Computed values

## ScHf2N3 (P-3m1)
r2SCAN results
net magnetic moment: 0.00 μB per atom

## PdCu3Al8 (Pm-3m)
r2SCAN results
net magnetic moment: 0.00 μB per atom